{"formula": "Co-Pt-Cu compound Co2Pt3Cu", "sg": "P4/mmm", "xc": "PBEsol+DMFT", "γel [mJ/(mol K²)]": 104.70}
{"formula": "Nb-W compound Nb4W5", "sg": "I4/mmm", "case": "(100)-oriented surface, 9.6 Å film", "xc": "PBEsol+DMFT", "γel [mJ/(mol K²)]": 25.839}
{"formula": "Nb-Mn compound NbMn", "sg": "Pm-3m", "xc": "PBEsol+DMFT", "γel [mJ/(mol K²)]": 1.910}
{"formula": "fcc ruthenium monohydride (RuH)", "xc": "PBEsol+DMFT", "γel [mJ/(mol K²)]": 3.300}
{"formula": "TiAl3", "sg": "Pmmm", "xc": "PBEsol+DMFT", "γel [mJ/(mol K²)]": 5.392}
{"formula": "Fe5Si7 (iron silicide)", "sg": "I4mm", "xc": "PBEsol+DMFT", "γel [mJ/(mol K²)]": 51.25}
{"formula": "CoCu5", "sg": "Cmmm", "xc": "PBEsol+DMFT", "γel [mJ/(mol K²)]": 56.976}
{"formula": "ordered Ni2Si0.5Ge0.5", "sg": "Imma", "xc": "PBEsol+DMFT", "γel [mJ/(mol K²)]": 1.605}
{"formula": "NbAlC (niobium aluminum carbide)", "sg": "P4/nmm", "xc": "PBEsol+DMFT", "γel [mJ/(mol K²)]": 3.279}
{"formula": "LaCrC2", "sg": "Amm2", "case": "at 2 GPa", "xc": "PBEsol+DMFT", "γel [mJ/(mol K²)]": 17.508}
{"formula": "Ti-Nb-Co compound TiNb2Co", "sg": "Imm2", "case": "on the lattice of TiMo2Co", "xc": "PBEsol+DMFT", "γel [mJ/(mol K²)]": 14.640}
{"formula": "Ru-Fe-Ga compound RuFe3Ga4", "sg": "P4/mmm", "xc": "PBEsol+DMFT", "γel [mJ/(mol K²)]": 50.800}
{"formula": "Co-Pd-Ni compound Co2PdNi6", "sg": "C2/m", "xc": "PBEsol+DMFT", "γel [mJ/(mol K²)]": 274.23}
{"formula": "Cr-Ru compound CrRu5", "sg": "Cmmm", "xc": "PBEsol+DMFT", "γel [mJ/(mol K²)]": 22.452}
{"formula": "RhPtAs (rhodium platinum arsenide)", "sg": "F-43m", "xc": "PBEsol+DMFT", "γel [mJ/(mol K²)]": 6.546}
{"formula": "W-V compound WV2", "sg": "I4_1/amd", "xc": "PBEsol+DMFT", "γel [mJ/(mol K²)]": 4.224}
{"formula": "Ca-Ru-Ni-Ga compound CaRuNiGa2", "sg": "I-4m2", "xc": "PBEsol+DMFT", "γel [mJ/(mol K²)]": 3.145}
{"formula": "La-Pd-Hg compound LaPd4Hg", "sg": "F-43m", "xc": "PBEsol+DMFT", "γel [mJ/(mol K²)]": 6.552}
{"formula": "Hf3Zr3NiSb2 (hafnium zirconium nickel antimonide)", "sg": "P-62m", "xc": "PBEsol+DMFT", "γel [mJ/(mol K²)]": 15.120}
{"formula": "Ti-Fe-Ga compound TiFe2Ga", "sg": "Fm-3m", "case": "+1.5% biaxial strain in the (001) plane, other dimensions held", "xc": "PBEsol+DMFT", "γel [mJ/(mol K²)]": 21.000}
{"formula": "vanadium dioxide(R) (VO2)", "xc": "PBEsol+DMFT", "γel [mJ/(mol K²)]": 20.586}
{"formula": "Hf-Ti-Sn compound HfTi6Sn4", "sg": "R-3m", "case": "(10-11)-oriented surface, 4.8 Å film", "xc": "PBEsol+DMFT", "γel [mJ/(mol K²)]": 20.92}
{"formula": "Ba2IrRhBi2F2", "sg": "P-4m2", "xc": "PBEsol+DMFT", "γel [mJ/(mol K²)]": 10.480}
{"formula": "Ru-Cu-Al compound Ru2CuAl", "sg": "Pmmm", "case": "on the lattice of Pt2CuAl", "xc": "PBEsol+DMFT", "γel [mJ/(mol K²)]": 19.128}
{"formula": "TiTaCo3Ni", "sg": "R3m", "xc": "PBEsol+DMFT", "γel [mJ/(mol K²)]": 31.740}
{"formula": "Ti2Al2C3 (titanium aluminum carbide)", "sg": "C2/m", "xc": "PBEsol+DMFT", "γel [mJ/(mol K²)]": 6.503}
{"formula": "SbRh3", "sg": "Pm-3m", "case": "-1.2% biaxial strain in the (001) plane", "xc": "PBEsol+DMFT", "γel [mJ/(mol K²)]": 4.740}
{"formula": "Ca-Nb-Ir-Al compound CaNbIr2Al", "sg": "I-4m2", "xc": "PBEsol+DMFT", "γel [mJ/(mol K²)]": 9.770}
{"formula": "Y2Pt4InAl", "case": "(10-10) film, about 8 Å thick, with Ni for the outermost Pt", "xc": "PBEsol+DMFT", "γel [mJ/(mol K²)]": 21.672}
{"formula": "Pt-In compound Pt4In", "case": "(100) film, about 9 Å thick ({310} on the underlying cubic axes), with Ni for the outermost Pt", "xc": "PBEsol+DMFT", "γel [mJ/(mol K²)]": 19.560}
{"formula": "Ca2RhPt3", "sg": "R-3m", "case": "+4.5% shear strain between [1-100] and [0001]", "xc": "PBEsol+DMFT", "γel [mJ/(mol K²)]": 5.160}
{"formula": "Ta2NbC3 (tantalum niobium carbide)", "sg": "Immm", "xc": "PBEsol+DMFT", "γel [mJ/(mol K²)]": 4.422}